Simulation summary

Within r2SCAN, CaZn2Sn2 (C2/m) is found to have a modulus of elasticity in shear of 30.1 GPa, a Young modulus of 76.4 GPa, a Poisson's ratio σ of 0.27, a density of 5.78 g/cm^3, a bulk modulus of 54.9 GPa and a universal anisotropy index A^U of 0.68. Within r2SCAN, Sr2AlGe2 (C2/m) is found to have a modulus of elasticity in shear of 25.0 GPa, a Young modulus of 62.3 GPa, a Poisson's ratio σ of 0.24, a density of 4.25 g/cm^3, a bulk modulus of 38.7 GPa and a universal anisotropy index A^U of 1.6. Within r2SCAN, Sc6As5S (C2/m) is found to have a modulus of elasticity in shear of 65 GPa and a Young modulus of 159 GPa. AgMo2O2(PO4)(P2O7) (P21/c) was studied in r²SCAN+U, where its modulus of elasticity in shear equals 33.8 GPa, its Young modulus equals 85.9 GPa, its Poisson's ratio σ equals 0.27, its density equals 3.98 g/cm^3, its bulk modulus equals 59.3 GPa and its universal anisotropy index A^U equals 1.8. Within r2SCAN, Ti6MoCo (I4/mmm) is found to have a modulus of elasticity in shear of 46.7 GPa, a Young modulus of 124 GPa, a Poisson's ratio σ of 0.33, a density of 5.73 g/cm^3, a bulk modulus of 120 GPa and a universal anisotropy index A^U of 0.54. Mn5Co (Cmmm) was studied in r2SCAN, where its modulus of elasticity in shear equals 63 GPa and its Young modulus equals 155 GPa. Sr4Mg3Zn2 (C2/m) was studied in r2SCAN, where its modulus of elasticity in shear equals 12.1 GPa, its Young modulus equals 30.6 GPa, its Poisson's ratio σ equals 0.26, its density equals 3.06 g/cm^3, its bulk modulus equals 20.7 GPa and its universal anisotropy index A^U equals 1.1. Sc2Pd4Sn3 (P-3m1) was studied in r2SCAN, where its modulus of elasticity in shear equals 18.2 GPa, its Young modulus equals 51.8 GPa, its Poisson's ratio σ equals 0.43, its density equals 8.73 g/cm^3, its bulk modulus equals 117 GPa and its universal anisotropy index A^U equals 26. Ho2Ni2Pb (Cmmm) was studied in r2SCAN, where its modulus of elasticity in shear equals 31 GPa and its Young modulus equals 82 GPa. PKU-5 (Al4B6O15) was studied in r2SCAN, where its modulus of elasticity in shear equals 80 GPa and its Young modulus equals 195 GPa. LiCa3Si2N5 (C2/c) was studied in r2SCAN, where its modulus of elasticity in shear equals 68.6 GPa, its Young modulus equals 172 GPa, its Poisson's ratio σ equals 0.25, its density equals 3.11 g/cm^3, its bulk modulus equals 110 GPa and its universal anisotropy index A^U equals 0.77. C10H12CdN10O4S2 (P21/c) was studied in r²SCAN+rVV10, where its modulus of elasticity in shear equals 8.2 GPa, its Young modulus equals 21.3 GPa, its Poisson's ratio σ equals 0.31, its density equals 1.96 g/cm^3, its bulk modulus equals 17.2 GPa and its universal anisotropy index A^U equals 5.2.